formula	symmetry	functional	result
indium(III) selenide	#9	r²SCAN+rVV10 shifted to the HSE06 gap	n at 589 nm along the indicatrix axis 6° from the crystallographic c axis 2.89; refractive index for 589 nm light polarised parallel to the b-axis 2.94; n(589 nm) nearly ⊥ bc 3.04
Sr₂Mn₂SnO₈	#12	r²SCAN+U	energy above hull (E_hull) 53 meV per atom; ρ_calc 5.08 g/cm³; heat of formation with spin-orbit effects included -2.361 eV per atom
AsTe₅	#65	r²SCAN+rVV10	E_form 0.08 eV per atom
Ta₂FeB₂	#127	DFT-r2SCAN	compression modulus 272 GPa
RbK(OH)₂	#87	DFT-r2SCAN	energy above hull (E_hull) 27 meV per atom; crystal binding energy relative to isolated atoms 3.39 eV per atom; ρ_calc 3.09 g/cm³
ZrPtCu	#107	DFT-r2SCAN	EFG asymmetry parameter η at the Zr site 0.00; principal EFG component V_zz at the Cu site -1.42 ×10²¹ V/m²; EFG asymmetry parameter η at the Cu site 0.00
CsAgInBr6	C2	DFT-HSE06	magnitude of the largest Ag magnetic moment within atomic spheres 0.33 μB; magnitude of the largest Br magnetic moment within atomic spheres 0.14 μB
YUCl₆	#148	r²SCAN+U	energy above hull (E_hull) 52 meV per atom; ρ_calc 3.71 g/cm³